First-principles data

C$_6$H$_9$ClN$_2$O$_6$S (No. 4) | r2SCAN+rVV10 | formation energy -0.29 eV/atom
Cs$_{11}$RbO$_3$ (No. 31) | r2SCAN+rVV10 | formation energy -0.74 eV/atom